{"formula": "Cs2CoVO5", "sg": "P21", "xc": "r2SCAN", "cell volume V [Å³]": 371.2, "number of formula units Z": 2}
{"formula": "Tc2Lu Laves phase", "xc": "r2SCAN", "unit-cell volume [Å³]": 211.4, "number of formula units Z": 4}